DFT results

Compound  Space group  Functional  Isochoric heat capacity (50 K) [J/(mol K)]  Isochoric heat capacity (100 K) [J/(mol K)]  Isochoric heat capacity (200 K) [J/(mol K)]  Isochoric heat capacity (298 K) [J/(mol K)]  Isochoric heat capacity (600 K) [J/(mol K)]  Isochoric heat capacity (1000 K) [J/(mol K)]  measured
NaCl-type lanthanum monosulfide (LaS)  -  r²SCAN+rVV10  15.0  30.4  43.0  46.6  49.0  49.6  heat capacity = 11.498 cal/(mol K) (298 K)
monoclinic C2 F3 Li1 N4 Pr2  C2/c, #15  r²SCAN  34  102  186  222  263  282  -
tetragonal Ag1 Al1 Hg2 S4  I-42m, #121  r²SCAN  73.6  117.6  164.8  181.6  194.4  197.6  -
cubic Ag1 Cr4 Ga1 Se8  F-43m, #216  r²SCAN  94  214  302  326  343  347  -
rhombohedral yttrium(III) iodide (YI3)  R-3, #148  r²SCAN+rVV10  60.0  84.4  95.2  97.6  99.2  99.6  heat capacity = 96 J/(mol K) (298 K)
tetragonal Ag1 Ga5 S4 Se4  P-42m, #111  r²SCAN  104  203  294  322  342  347  -
cubic O4 Ti1 V2  Fd-3m, #227  r²SCAN+U  10.5  44.1  102.2  132.3  161.7  169.4  -
triclinic Cu1 O7 S2  P-1, #2  r²SCAN  33  72  124  159  211  233  -
C49-titanium disilicide (TiSi2)  -  r²SCAN  3.9  22.8  51.9  63.0  71.7  73.5  TiSi2 (Fddd): heat capacity = 65.5 J/(mol K) (298.15 K)
monoclinic dipotassium molybdate (K2MoO4)  C2/m, #12  r²SCAN  46.9  87.5  122.5  140.0  161.7  169.4  -
Tutton's salt Rb2Ni(SO4)2·6H2O  -  r²SCAN+U  105  202  322  409  558  639  -
cubic Mn3 Ni20 P6  Fm-3m, #225  r²SCAN  142  362  571  644  702  716  -
hexagonal As1 La1 Pd1  P6_3/mmc, #194  r²SCAN  35.1  58.2  69.9  72.6  74.1  74.7  -
LaSeCl  Pnma  r²SCAN+rVV10  26.4  52.8  67.8  71.7  74.1  74.4  -
NiAs-type barium monoxide (BaO)  P6_3/mmc, #194  r²SCAN  15.4  31.0  42.8  46.4  49.0  49.6  BaO (Fm-3m): heat capacity = 11.34 cal/(mol K) (298 K)
HgIBr  Cmc21  r²SCAN+rVV10  51.6  65.1  71.7  73.5  74.4  74.7  -